Computed values

With r²SCAN+rVV10, we obtain for RuAl(110) bonded to LaScO3(001) (remark: this method failed a lab check: a work of adhesion's change between two substrates) a work of interfacial separation per unit area of 1.63 J m-2, a Wad (capped at 2γ_metal) of 1.63 J m-2 and an angle of contact of 113 deg.